DFT results

At the HSE06 level, a N_Se center in Cd4SeS3 (No. 31) (remark: further charges may be stable) shows an E(+1/0) - E_VBM of 0.05 eV, an E_CBM - E(+1/0) of 1.99 eV, an E(0/-1) - E_VBM of 0.46 eV and an E_CBM - E(0/-1) of 1.58 eV.

At the r²SCAN level, the (Al_Ge + Y_Ge) complex in quartz-type GeO2 (remark: Al_Ge–Y_Ge can rearrange into a lower defect) shows an E(0/-1) - E_VBM of 1.79 eV and an E(-1/-2) - E_VBM of 2.13 eV.

At the HSE06 level, a V_Cl center in antifluorite PtK2Cl6 shows an E(+1/0) - E_VBM of 1.09 eV, an E_CBM - E(+1/0) of 1.98 eV, an E(0/-1) - E_VBM of 2.88 eV and an E_CBM - E(0/-1) of 0.19 eV.

According to r²SCAN with HSE06 band edges, interstitial Cu in CuNb13O33 (C2/m) (remark: further charges may be stable; By its imaginary polar vibration the perfect crystal would distort at 0 K, and these numbers are for the undistorted form) has an E(+2/+1) - E_VBM of 1.93 eV and an E_CBM - E(+2/+1) of 0.04 eV.

According to r²SCAN+rVV10 with HSE06 band edges, Ni on Zn's site in CdZnSe2 (P-4m2) has an E(+1/0) - E_VBM of 0.18 eV, an E_CBM - E(+1/0) of 1.66 eV, an E(0/-1) - E_VBM of 1.76 eV and an E_CBM - E(0/-1) of 0.08 eV.

According to HSE06, a V_Sb center in AlGa7Sb8 (No. 216) (Wyckoff 16e, x = 0.37, y = 0.37, z = 0.37) (remark: further charges may be stable) has an E(+1/-1) - E_VBM of 0.50 eV, an E_CBM - E(+1/-1) of 0.42 eV, an E(-1/-3) - E_VBM of 0.55 eV and an E_CBM - E(-1/-3) of 0.38 eV.

According to HSE06, a P_W center in 2H-WSe2 (No. 194) has an E(0/-1) - E_VBM of 0.53 eV and an E_CBM - E(0/-1) of 0.99 eV.

According to HSE06, Ca vacancy in Ca6HfO8 (Fm-3m) has an E(-1/-2) - E_VBM of 1.13 eV and an E_CBM - E(-1/-2) of 4.71 eV.

At the DD-RSH-CAM level, Cr on Ga's site in ZnInGaO4 (R3m) shows an E(+2/+1) - E_VBM of 0.38 eV, an E_CBM - E(+2/+1) of 4.08 eV, an E(+1/0) - E_VBM of 1.71 eV and an E_CBM - E(+1/0) of 2.76 eV.

According to HSE06, a Nb_Te center in β-TeO2 (remark: further charges may be stable) has an E(+1/-1) - E_VBM of 2.42 eV and an E_CBM - E(+1/-1) of 0.88 eV.

According to HSE06, samarium substituting for aluminum in wurtzite AlSb (remark: 4f levels left out) has an E(0/-1) - E_VBM of 1.62 eV and an E_CBM - E(0/-1) of 0.02 eV.

At the HSE06 level, a Gd_Al center in amorphous Al50N50 (avg. over sites) (remark: this method failed its lab check in oxides; a learned potential made the glass; the carrier often lies away from the defect) shows an E(+1/0) - E_VBM of 0.41 eV, an E_CBM - E(+1/0) of 3.11 eV, an E(0/-1) - E_VBM of 3.33 eV and an E_CBM - E(0/-1) of 0.19 eV.

At the r²SCAN with HSE06 band edges level, Bi on Ta's site in BiTaO4 (Pnna) (remark: further charges may be stable) shows an E(+2/0) - E_VBM of 0.29 eV, an E_CBM - E(+2/0) of 4.16 eV, an E(0/-2) - E_VBM of 2.29 eV and an E_CBM - E(0/-2) of 2.16 eV.

At the r²SCAN with HSE06 band edges level, Ta on W's site in W2O3(PO4)2 (Pnma) (site 4c at 0.2 0.25 0.6) shows an E(+2/+1) - E_VBM of 1.11 eV, an E_CBM - E(+2/+1) of 2.85 eV, an E(+1/0) - E_VBM of 1.20 eV, an E_CBM - E(+1/0) of 2.76 eV, an E(0/-1) - E_VBM of 1.70 eV and an E_CBM - E(0/-1) of 2.26 eV.

At the r²SCAN+rVV10 with HSE06 band edges level, interstitial Bi in BiScTe3 (R3m) (remark: further charges may be stable) shows an E(+3/+2) - E_VBM of 0.29 eV and an E_CBM - E(+3/+2) of 1.00 eV.

According to r²SCAN with HSE06 band edges, a C_Sn center in Sn2PtRuTa2 (No. 122) (remark: further charges may be stable) has an E(+4/+2) - E_VBM of 0.16 eV, an E_CBM - E(+4/+2) of 1.28 eV, an E(+2/0) - E_VBM of 0.31 eV, an E_CBM - E(+2/0) of 1.14 eV, an E(0/-1) - E_VBM of 1.12 eV and an E_CBM - E(0/-1) of 0.32 eV.

According to r²SCAN+rVV10 with HSE06 band edges, Pm on Cd's site in CdAlSbS (R3m) (remark: 4f levels left out) has an E(+1/0) - E_VBM of 1.02 eV and an E_CBM - E(+1/0) of 0.02 eV.

Experiment gives CdGeP2 (I-42d) a defect level below the conduction band of 0.25 eV (for In, 2.4 to 300 K, donor, transport). At the HSE06 level, an In_Cd center in CdGeP2 chalcopyrite shows an E(+1/0) - E_VBM of 1.67 eV and an E_CBM - E(+1/0) of 0.00 eV.

At the HSE06 level, Cu on Al's site in AgCuAl2S4 (I-42m) shows an E(-1/-2) - E_VBM of 1.32 eV and an E_CBM - E(-1/-2) of 1.26 eV.

According to r²SCAN with HSE06 band edges, a S_F center in Mg2SeO3F2 (No. 62) has an E(+3/+2) - E_VBM of 0.88 eV, an E_CBM - E(+3/+2) of 5.93 eV, an E(+2/+1) - E_VBM of 1.37 eV, an E_CBM - E(+2/+1) of 5.44 eV, an E(0/-1) - E_VBM of 3.74 eV and an E_CBM - E(0/-1) of 3.06 eV.

According to PBE0, the (F_O + F_i) complex in monoclinic ZrO2 (remark: F_O–F_i can rearrange into a lower defect) has an E(+1/0) - E_VBM of 1.08 eV and an E(0/-1) - E_VBM of 5.53 eV.

According to r²SCAN with HSE06 band edges, interstitial Y in Y3BiO3 (C2/m) has an E(0/-1) - E_VBM of 0.10 eV, an E_CBM - E(0/-1) of 0.61 eV, an E(-1/-2) - E_VBM of 0.14 eV and an E_CBM - E(-1/-2) of 0.58 eV.

According to r²SCAN with HSE06 band edges, an O_P center in Zn2Ge2AsP3 (No. 5) (2b site (0, 0.76, 0.5)) has an E(+1/-1) - E_VBM of 0.67 eV and an E_CBM - E(+1/-1) of 1.13 eV.

At the HSE06 level, a Mn_Sb center in Cd2K3SbO6 (No. 12) shows an E(+1/0) - E_VBM of 0.45 eV, an E_CBM - E(+1/0) of 2.88 eV, an E(0/-1) - E_VBM of 0.93 eV and an E_CBM - E(0/-1) of 2.40 eV.